Q: What does PBE give for LiMnPdGe (F-43m)?
A: The unit cell volume (16 atoms) is 229.6 Å³ and the volume per atom is 14.35 Å³.

Q: What does PBE+D3(BJ) give for SnSSe (Pm)?
A: The unit cell volume (Z = 4) is 289.2 Å³.

Task: estimate the PBEsol result for Sr2ZrCrO6 (P4/mmm).
Answer: unit cell volume (10 atoms) 126.4 Å³

Task: estimate the PBE result for cubic perovskite YAlO3 (Pm-3m).
Answer: unit cell volume (5 atoms) 51.19 Å³ and volume per atom 10.24 Å³

Q: What does PET-OMat-S (machine-learned potential) give for MgZnMo2O8 (P2)?
A: The unit cell volume is 135.4 Å³, the number of formula units Z is 1 and the volume per atom is 11.28 Å³.

Task: estimate the r2SCAN result for Ag2AlGaS4 (I-4).
Answer: unit cell volume 341.1 Å³, number of formula units Z 2 and volume per atom 21.32 Å³

Q: What does r2SCAN+rVV10 give for Hf2Fe3Si (P63/mmc)?
A: The unit cell volume (12 atoms) is 168.2 Å³.

Task: estimate the r2SCAN result for LuZrGe (I4/mmm).
Answer: unit cell volume (Z = 4) 262.0 Å³

Task: estimate the HSE06 result for Hf5MoIr4 (P4/mmm).
Answer: unit cell volume (10 atoms) 175.4 Å³

Q: What does r2SCAN give for Cr3Mn13Si6 (P4mm)?
A: The unit cell volume is 278.3 Å³, the number of formula units Z is 1 and the volume per atom is 12.65 Å³.

Task: estimate the PBEsol result for Y2CN2O2 (P63/mmc).
Answer: unit cell volume 191.3 Å³ and number of atoms in the cell 14

Q: What does r2SCAN give for Mo2B (I4/m)?
A: The unit cell volume (Z = 4) is 145.8 Å³ and the volume per atom is 12.15 Å³.

Task: estimate the PET-OMat-S (machine-learned potential) result for Ni2AuIn (Fm-3m).
Answer: unit cell volume (Z = 4) 236.1 Å³

Task: estimate the r2SCAN+rVV10 result for In2Se3 (Cm).
Answer: unit cell volume 260.0 Å³ and number of formula units Z 2

Q: What does PET-OMat-S (machine-learned potential) give for MgGe6 (Cmcm)?
A: The unit cell volume is 644.2 Å³, the number of formula units Z is 4 and the volume per atom is 23.01 Å³.

Q: What does r2SCAN give for Pd6CuAl2 (P42/mnm)?
A: The unit cell volume is 254.5 Å³ and the number of formula units Z is 2.